Simulation summary

According to r2SCAN+D3(BJ), TiSnSSe3 [Pm] has an E_form of -0.86 eV atom⁻¹.
At the r2SCAN+D3(BJ)-ATM level, CaSnWO6 [P312] shows a calculated band gap of 3.08 eV.
At the r2SCAN level, Sr3TiO5 [I4/mcm] shows a calculated minimum direct band gap of 3.47 eV.
According to HSE06, the point defect F_i in melt-quenched amorphous HfSiO4 (⟨…⟩ over sites) (remark: this method missed its lab check; a learned potential made the glass; only 1 of 6 sites gave a value) has a vertical defect level above Ev, charge state -1 to 0 of 0.02 eV and a vertical charge transition level below the CBM, charge -1 to 0 of 6.02 eV.
At the r2SCAN level, ScZr2Ir [Immm] shows an elastic modulus c11 of 166 GPa, an elastic modulus c12 of 56.2 GPa, an elastic modulus c13 of 101 GPa, an elastic modulus c22 of 187 GPa, an elastic modulus c23 of 46.0 GPa and an elastic modulus c33 of 190 GPa.
At the r2SCAN level, Ni8RhSe8 [Fm-3m] shows a volume of 17.0 A^3/atom.
At the HSE06 level, Dy2CdGe2 [P4/mbm] shows a carrier concentration n = p in the undoped material at 300 K of 1.3e+21 per cm³, a carrier concentration n = p in the undoped material at 600 K of 1.3e+21 per cm³ and a carrier concentration n = p in the undoped material at 900 K of 1.4e+21 per cm³.
According to HSE06 with spin–orbit coupling, holes in Ba3In2WO9 [P-3m1] has a Seebeck coefficient S at T = 300 K and doping concentration 1e+18 cm⁻³ of 668 uV/K, a Seebeck coefficient S at T = 300 K and doping concentration 1e+19 cm⁻³ of 471 uV/K, a Seebeck coefficient S at T = 300 K and doping concentration 1e+20 cm⁻³ of 288 uV/K and a Seebeck coefficient S at T = 300 K and doping concentration 1e+21 cm⁻³ of 151 uV/K.
At the r2SCAN level, Sr2Bi2O7 [Imma] shows a calculated band gap of 0.79 eV.
Experiment gives Si (diamond, Fd-3m) a smallest direct gap of 3.3 eV (300 K). At the PBEsol level, Si [Pbam] shows a calculated minimum direct band gap of 0.945 eV.
According to r2SCAN, YZrPt6 [P4/mmm] has a density ρ of 16.78 g/cm^3, a signed distance to the hull of all other phases (positive above) of -5 meV/atom, a crystal binding energy relative to isolated atoms of 6.59 eV atom⁻¹ and a D(EF) of 0.40 per eV per atom.
At the r2SCAN+rVV10 level, RbLiGa2Br8 [R-3] shows a number of electrons in occupied 4p states per Rb atom of 6.0, an occupied Rb 4p band center relative to the valence band maximum of -9.20 eV, a number of electrons in occupied 4s states per Ga atom of 0.9, an occupied Ga 4s band center relative to the valence band maximum of -6.91 eV, a number of electrons in occupied 4p states per Ga atom of 1.6 and a number of electrons in occupied 4p states per Br atom of 5.4.
At the derived from diffusion Monte Carlo on cohesion (with LDA's fixed nodes) and from the RPA on formation and cohesion (on r2SCAN's orbitals) level, TeSe3O9 [Cc] shows a RPA underestimation of the cohesive energy of 0.07 eV atom⁻¹.
At the r2SCAN+rVV10 level, the KLi2As (011) surface [Pmmn] shows a surface energy γ of 0.46 J m⁻².
According to r2SCAN, Ba2Zn3Ga4Al [P-4m2] has an unsigned quadrupole coupling constant (QCC) of Al of 5.63 MHz and a highest nuclear quadrupole resonance frequency of aluminum of 1.69 MHz.
At the r2SCAN level, CaLa3Ga4 [P4/mmm] shows a Fermi-level density of states of 0.66 per eV per atom.
At the optB88-vdW level, cobalt phosphosulfide (CoPS) [Pmn21] (under uniaxial strain of -2% in the [100] direction) shows an E(ε) − E(0) of 3.961 meV/atom and a uniaxial stress (tension positive) of -4.494 GPa.
At the HSE06 level, the point defect Br_Se in Mg2P2Se6 [R-3] shows a transition level ε(+/0) measured from the VBM of 1.35 eV, a transition level ε(+/0) measured down from the CBM of 1.66 eV, a transition level ε(0/-) measured from the VBM of 1.52 eV and a transition level ε(0/-) measured down from the CBM of 1.49 eV.
According to r2SCAN+rVV10, Ba2Pd3As2 [P21/c] has a plasma energy ħω_p of 1.16 eV, a vF,rms of 2.97 ×10⁵ m/s, a ρλ of 117 ×10⁻¹⁶ Ω m², a minimum unscreened plasma frequency of 0.76 eV, a maximum plasma energy ħω_p of 1.50 eV and a product of resistivity and electron mean free path along the most favourable axis of 81.0 ×10⁻¹⁶ Ω m².
According to r2SCAN, ZrCoAs [F-43m] (+1.2% (001) biaxial strain) (remark: without LO-TO splitting) has a highest Γ-point phonon frequency of 251 cm^-1.
According to r2SCAN, IrGaGe [F-43m] has a volume-normalised absorption cross-section of a small spherical particle in water over 400–700 nm of 21 μm²/μm³ and a volume-normalised absorption cross-section of a small spherical particle in water over 700–1350 nm of 3.3 μm²/μm³.
At the r2SCAN+rVV10 level, Rb5Br2Cl3 [C2/m] shows a hull distance of 45 meV/atom, a crystal binding energy relative to isolated atoms of 3.22 eV atom⁻¹ and a density ρ of 3.07 g/cm^3.
At the r2SCAN level, NiPd2Zn [I4/mmm] shows a mean ε2 over 800–2500 nm (interband only, no Drude term) of 28.
At the r2SCAN level, AuZn2Ga [P21/m] shows a reflectivity for light of wavelength 450 nm of 72 %, a reflectivity for light of wavelength 550 nm of 70 %, a reflectivity for light of wavelength 633 nm of 69 % and a reflectivity for light of wavelength 650 nm of 69 %.